K₃NbO₂SeS (Cmm2, orthorhombic)
functional: r²SCAN
volume of the unit cell (Z = 4): 903.5 Å³

NaNCO (R3m)
functional: SevenNet-0 (machine-learned potential)
volume of the unit cell (hexagonal axes, 12 atoms): 176.8 Å³